At the DFT (r2SCAN) level, monoclinic Hg₂BeTe₃ (Cc) (carriers: holes, per-atom: 0.1) shows a r2SCAN Tc for p-type doping of 0.1 holes per atom of 0.0 K, a Tc (anisotropic, r2SCAN, 0.1 holes/atom) of 0.0 K, an electron-phonon coupling strength calculated with r2SCAN at a hole concentration of 0.1 per atom of 0.33 and a r2SCAN ωln for hole doping of 0.1 per atom of 7.8 meV.